Computed values

| Formula | Symmetry | Theory | Remark | Result |
|---|---|---|---|---|
| Al2Fe7 | P-3m1, trigonal | r²SCAN | - | unit cell volume (Z = 1) 108.3 Å³ |
| hcp Y | P63/mmc | revPBE | - | unit cell volume 67.45 Å³; number of atoms in the cell 2 |
| BiCdLi | Pnma, orthorhombic | r2SCAN+rVV10 | - | unit cell volume 302.2 Å³; number of formula units Z 4 |
| Cd4SSeTe2 | P3m1, trigonal | revPBE | - | cell volume 263.7 Å³; number of formula units Z 1 |
| ZnSc2GeO6 | P4/mmm | PBEsol | - | unit-cell volume 105.1 Å³; number of atoms in the cell 10 |
| Au7MgSb | Amm2, orthorhombic | r2SCAN+rVV10 | - | volume of the conventional unit cell 338.8 Å³; number of formula units Z 2; volume per atom 18.82 Å³ |
| PtPdK2Br6 | Fm-3m, cubic | r2SCAN+rVV10 | - | unit cell volume 1106 Å³; number of formula units Z 4 |
| FeBiO3 | R3m, rhombohedral | PBE | - | unit cell volume (hexagonal axes) 199.5 Å³; number of atoms in the cell 15; volume per atom 13.30 Å³ |
| PtAuO4 | P21/c | r²SCAN | - | unit cell volume 132.6 Å³; number of atoms in the cell 12 |
| Sr2BiF2 | I4/mmm | r²SCAN | - | conventional cell volume (Z = 2) 238.0 Å³; volume per atom 23.80 Å³ |
| Al4Zr3O12 | R-3 | rigid-ion Morse (force field) | - | unit cell volume (hexagonal axes, Z = 3) 594.3 Å³; volume per atom 10.43 Å³ |
| PdNi3La4O10 | P-1, triclinic | PBEsol | doubtful | unit cell volume 224.8 Å³; number of atoms in the cell 18; volume per atom 12.49 Å³ |
| ordered Cd0.25Hg0.25Zn0.5S | I-42m, tetragonal | Stillinger-Weber (force field) | - | cell volume 355.8 Å³; number of atoms in the cell 16 |
| C15H22O | P21, monoclinic | r2SCAN+rVV10 | - | unit cell volume (76 atoms) 606.5 Å³ |
| SbH | P21/m, monoclinic | LDA | - | unit cell volume 75.16 Å³; number of atoms in the cell 4; volume per atom 18.79 Å³ |
| Mn4ZnCoO8 | F-43m, cubic | PBE+U | - | unit-cell volume 630.0 Å³; number of formula units Z 4 |